Calculated properties

Ba$_2$Pt$_4$AgBi$_3$ (P-4m2) | r²SCAN+rVV10 | conventional cell volume (10 atoms): 250.6 Å³
Li3VS4 (I-42m) | r2SCAN | conventional cell volume: 329.0 Å³ | number of formula units Z: 2 | volume per atom: 20.56 Å³
Zr$_3$WN$_4$ (Pm-3m) | r2SCAN | conventional cell volume: 92.17 Å³ | number of formula units Z: 1
Mg$_2$Ti$_2$NbN$_5$ (I4$_1$/a) | r2SCAN | conventional cell volume (160 atoms): 1586 Å³
Cs$_2$LiPO$_4$ (Cmc2$_1$) | r2SCAN | conventional cell volume (32 atoms): 567.4 Å³
Mo(N3)2N (P4mm) | PBEsol | conventional cell volume: 165.6 Å³ | number of formula units Z: 1
In$_4$Te$_3$ (R-3m) | PBE+D3(BJ) | conventional cell volume (hexagonal axes): 628.8 Å³ | number of atoms in the cell: 21
YInN$_2$ (Pna2$_1$) | HSE06 | conventional cell volume (16 atoms): 265.3 Å³
Ti$_2$ZnO (Cmcm) | r2SCAN | conventional cell volume (Z = 4): 199.6 Å³
Sr$_4$N$_2$HBr (R-3m) | TPSS | conventional cell volume (hexagonal axes): 535.8 Å³ | number of atoms in the cell: 24 | volume per atom: 22.33 Å³
SnTe$_5$ (P2/m) | r²SCAN+rVV10 | conventional cell volume (6 atoms): 193.0 Å³
LiBa$_4$Ta$_3$O$_{12}$ (P6$_3$mc) | PBEsol | conventional cell volume: 547.2 Å³ | number of atoms in the cell: 40
Si$_2$CGe (Pm) | PW91 | conventional cell volume (8 atoms): 128.1 Å³ | volume per atom: 16.01 Å³
SnGe3Si (Imm2) | SOGGA | conventional cell volume (20 atoms): 480.4 Å³
L12 FeNi3 (Pm-3m) | r²SCAN0 | conventional cell volume: 44.48 Å³ | number of atoms in the cell: 4
Cs$_2$CaI$_2$Cl$_2$ (I4/mmm) | LDA | conventional cell volume: 593.2 Å³ | number of formula units Z: 2